DFT results

r2SCAN+rVV10 run on Ca3EuBi2O (I4mm) finished: average electron effective mass = 0.18 m_e
r2SCAN+rVV10 run on monoclinic As2Te3(001) deposited on tetragonal LaOF(101) finished: ideal work of separation = 0.376 J/m², closest atomic contact across the interface = 2.79 angstrom, interface dipole (ID) = 0.370 eV
r2SCAN run on C16H22O8 (No. 2) finished: hole conductivity effective mass (directional harmonic mean) = 2.857 m_e
r2SCAN+rVV10 shifted to the HSE06 gap run on C6H15NO4 (No. 147) finished: energy at which direct absorption first reaches 1 per micrometre = 7.48 eV, calculated absorption onset relative to the band gap = 0.21 eV, energy at which direct absorption first reaches 10 per micrometre = 8.50 eV, α_dir(589 nm) = 0.00 per μm, theoretical maximum power conversion efficiency of a 0.5 μm thick solar cell from direct absorption = 0.0 %
r2SCAN run on W (No. 223), (110) slab, terminated by a half layer of W, with W beneath finished: surface energy γ = 3.9 J/m² [lab value: W (Im-3m): mean surface energy 2.8 J/m² (crystal-vapor)]
vdW-DF-C09 run on Zr3Ir2NiZn2Ga (No. 8), neutral Ga-on-Ir antisite, pure-element reservoirs, 27-atom supercell (remark: doubtful: it includes the strain energy of another functional's geometry) finished: E_f = 0.7 eV
r2SCAN run on Ag2CO3 (No. 11), (10-1) slab, terminated by 2 O, with C beneath finished: calculated Eg,surf = 0.59 eV
r2SCAN, from the optical spectrum run on Ho6Cu16Al7 (No. 225) finished: ħω_p (Drude) = 2.33 eV
r2SCAN+rVV10 run on orthorhombic Nb5B6(010) deposited on fluorite CaF2(111) (remark: this method failed a lab check: work of separation) finished: ideal work of separation = 1.04 J/m²
r2SCAN run on ZrTiMoRh (No. 99) finished: resistivity–mean free path product along the worst axis = 13.4 ×10⁻¹⁶ Ω m²
HSE06 run on Cs5PmO4 (No. 59) (remark: 4f levels left out) finished: calculated smallest direct band-gap energy Eg,dir = 2.89 eV
PET-OMAD-S (machine-learned potential) run on Nb2WTiC4 (R3m) finished: Hill shear modulus = 147.9 GPa, Hill-averaged Young's modulus = 378.0 GPa, C11 = 473.8 GPa, C12 = 169.4 GPa, C13 = 208.0 GPa, C33 = 434.8 GPa